clinosafflorite (cobalt diarsenide), C_As, site 4e at 0.16 0.13 0.83 by r2SCAN with HSE06 band edges => transition level above valence band (0/-1) 0.01 eV, transition level below conduction band (0/-1) 0.27 eV
cubic yttrium carbonate (space group I2_13, no. 199), F_O, site 12b at 0.48 0 0.25 by DD-RSH-CAM (remark: further charges may be stable) => transition level above valence band (+1/-1) 6.56 eV, transition level below conduction band (+1/-1) 3.89 eV